compound  symmetry  theory  result
Nd2 O6 Ti1 Zn1  P4/mmm  DFT-PBEsol  unit-cell volume (Z = 1) 116.4 Å³
Li1 Sb1 Se2  Cm  DFT-PBEsol  unit-cell volume (Z = 2) 184.4 Å³